DFT results

* Pt<sub>2</sub>Cu<sub>3</sub>Au<sub>3</sub> [Pm], Pm configuration, 43% heteroatomic pairs: DFT (PBEsol) (remark: doubtful: two programs disagree under PBEsol) index of refraction n for 193 nm light 1.380